Simulation summary

Crystal	Symmetry	Functional	Volume of the unit cell [Å³]	Number of formula units Z
ZrHfC2	P-6m2	PW91	51.20	1